Simulation summary

C32H36AsClNO4Rh (P1)
functional: HSE06
calculated least direct gap: 4.05 eV
calculated band gap with spin-orbit coupling: 4.03 eV

LiNdO6Ti2 (Pmc2_1), (100) surface plane, outermost layer half a plane of LiO, subsurface O
functional: r2SCAN
remark: 4f levels left out
calculated gap at face: 3.27 eV

Bi2O9Si3 (P6_3/m)
functional: WC
calculated band gap: 3.5 eV

BrOYb (P4/nmm), freestanding sheet, number of layers: 1
functional: r²SCAN+D4
cleavage energy: 0.2 J/m2

HfMo2O8 (P-3m1), -2.4% (0001) biaxial strain
functional: vdW-DF2
remark: without LO-TO splitting
top optical phonon: 982 cm-1

L21 Co2FeAl(110)/cubic GaAs(110)
functional: r²SCAN+rVV10
remark: this method failed a lab check: work of separation
work of separation: 2.27 J/m²

Al3Co2Mg (P4/mmm), fixed MgRu2Al3 cell
functional: HSE06
density of states within about 0.2 eV of the Fermi level: 0.290 states/eV per atom
spin polarisation near the Fermi level: -15.28 %
largest spin moment on one atom: 1.266 μB

AuBaSr2 (R3m)
functional: r2SCAN
nearest neighbours (Sr–Au): 3.12 Å
nearest neighbours (Ba–Sr): 4.54 Å

CuPbSm (P6_3mc), electron carriers
functional: r²SCAN + spin-orbit coupling
remark: The undoped crystal's own electrons and holes change the coefficient by 10 μV/K or more up to 10²¹ per cm³ at 300 K, up to 10²¹ at 600 K and up to 10²¹ at 900 K, and the second set's often at heavier doping and lower temperature too. Those values hang on the overlap, and on giving electrons and holes the same relaxation time. r2SCAN can close a real gap. In the DFT code and without spin-orbit coupling, HSE06 gives these bands no gap
highest power factor over relaxation time (300 K): 3.6 ×10¹⁰ W/(m K² s)
highest power factor over relaxation time (600 K): 12 ×10¹⁰ W/(m K² s)
highest power factor over relaxation time (900 K): 19 ×10¹⁰ W/(m K² s)

trigonal MgBr2(0001) on top of trigonal AgScSe2(0001), fit 2
functional: r²SCAN+rVV10 with HSE06 band edges
valence offset (film less substrate): -4.30 eV
conduction offset (film less substrate): -0.192 eV

SrCa2Cu9 (C2/m), (100) surface, 4.2 Å film
functional: HISS
remark: doubtful: the k-mesh, or the interpolation on it, may be too coarse
density of states within about 0.2 eV of the Fermi level: 0.239 states/eV per atom

InS (R3m), (0001) surface, ending in S over In, from the bulk band edges
functional: HSE06
surface electron affinity: 4.6 eV

BiLa5Ru2 (I4/mcm)
functional: r2SCAN
states at the Fermi level: 0.79 per eV per atom

La3Mn4Sn4 (Immm), (001) surface plane, outermost layer half a plane of La, subsurface LaSn2
functional: r2SCAN
work function: 2.4 eV

Al2CuRu (Cmme)
functional: r2SCAN
interband ε2 (0.5 eV): 39
interband ε2 (0.75 eV): 26
interband ε2 (1 eV): 24
interband ε2 (1.25 eV): 14
interband ε2 (1.5 eV): 13
interband ε2 (2 eV): 14

Ba2S8Zr3 (C2/m)
functional: r²SCAN + spin-orbit coupling
valence spin splitting: 0.00 meV
valence spin splitting coefficient α: 0.00 eV Å
conduction spin splitting: 0.00 meV
conduction spin splitting coefficient α: 0.00 eV Å